| Formula | Space group | Functional | Calculated VBM–CBM gap [eV] |
|---|---|---|---|
| PaScTe$_{4}$ | P2/m, #10 | HSE06 | 1.47 |
| ZrPtGa5 | P4/mmm | HSE03 | 0.00 |